the Li–O center in AlN was studied in VASP (PBE+U), where its level above the valence edge equals 1.341 eV, its barrier to hole capture equals 0.220 eV and its DLTS peak temperature equals 578 K.
Within rev-vdW-DF2, tetragonal Cl1 F3 Sn1 (I4mm, tetragonal) is found to have a magnetic moment of 0.00 μB per atom.
Pt2CuZn (Fm-3m) was studied in DFT (r2SCAN), where its magnetic moment equals 0.00 μB per atom.
orthorhombic Cr1 Cs1 Cu1 F6 (Imma, orthorhombic) was studied in a test of r²SCAN+rVV10's magnetic order (no splitting calculated), where its mean altermagnetic splitting in HSE06 equals 0.000 eV.